compound  theory  interfacial energy γ [J m-2]
GaSb (100) with a CaPb3 overlayer  r2SCAN  -0.14
Ge (100) with a Ni3B overlayer  r2SCAN  0.66
Si (110) with a ScSe overlayer  r2SCAN  0.59
Rh3Te2 on AlN(000-1)  r2SCAN  2.12
SiGe (100) with a TiNi2Ga overlayer  r2SCAN  0.47
InGaAs2 (001) with a VH2 overlayer  r2SCAN  1.19
Si (100) with a MgIn overlayer  r2SCAN  0.86
CdZnTe2 (001) with a Zr3Co overlayer  r2SCAN  -0.20